Simulation summary

We ran HSE06 hybrid DFT on orthorhombic La₄Zn₄As₃P [#44] and found that its unit-cell volume (24 atoms) is 529.5 Å³. When trigonal SnSiTe₃ [#162] is calculated with r2SCAN meta-GGA, the unit-cell volume is 330.5 Å³ and the number of atoms in the cell is 10. When CaSnO3 [Pnma] is calculated with optB86b-vdW, the unit-cell volume (20 atoms) is 250.0 Å³. We ran r2SCAN meta-GGA on VRh4Pt4 [I4/mmm] and found that its unit-cell volume (18 atoms) is 256.7 Å³.